DFT results

CdBeSe2 (Cm) was studied in DFT (PBEsol), where its transverse speed of sound in a polycrystal equals 2.288 km/s and its elastic Debye temperature equals 272.3 K.
Fe2Ge (P-62m) was studied in DFT (PBEsol), where its transverse speed of sound in a polycrystal equals 2.537 km/s and its elastic Debye temperature equals 371.8 K.
NiPt9Ta2 (P4/mmm) was studied in DFT (PBEsol), where its transverse speed of sound in a polycrystal equals 2.314 km/s and its elastic Debye temperature equals 313.5 K.